With DFT-PBEsol, we obtain for B5P2AsSb2 in #160 a cell volume V (hexagonal axes) of 432.2 Å³ and a number of atoms in the cell of 30.
Calculations on La2ZrO5 in #15 with DFT-r2SCAN yield a cell volume (32 atoms) of 491.2 Å³.
Calculations on Hf2Nb3Cu2 in #65 with DFT-r2SCAN yield a cell volume (14 atoms) of 242.2 Å³ and a volume per atom of 17.30 Å³.
With DFT-PBEsol, we obtain for FeMn5 in #123 (remark: doubtful) a cell volume V of 62.74 Å³ and a number of atoms in the cell of 6.
Calculations on Li2ZnGeTe4 in #121 with DFT-r2SCAN yield a unit cell volume (Z = 2) of 471.5 Å³.
Calculations on ScF3 in R-3c with DFT-r2SCAN yield a unit cell volume (hexagonal axes) of 384.2 Å³ and a number of atoms in the cell of 24.
With PW91, we obtain for AuCuSn2 in R-3 a unit cell volume (hexagonal axes) of 790.4 Å³ and a number of formula units Z of 9.
Calculations on Mg2Cd2TeS3 in #115 with r2SCAN+rVV10 yield a cell volume V of 206.4 Å³, a number of formula units Z of 1 and a volume per atom of 25.80 Å³.
Calculations on Ta2O3Br3 in #38 with DFT-HSE06 yield a cell volume V (Z = 8) of 1862 Å³.
Calculations on Ta3V2S8 in #12 with PET-OMat-S (machine-learned potential) yield a unit cell volume of 470.2 Å³, a number of atoms in the cell of 26 and a volume per atom of 18.09 Å³.
With DFT-HSE06, we obtain for TiTa2Cr in #123 a unit cell volume of 64.64 Å³ and a number of formula units Z of 1.
With DFT-r2SCAN, we obtain for Ba3La3LuO9 in #146 a cell volume (hexagonal axes) of 909.4 Å³ and a number of atoms in the cell of 48.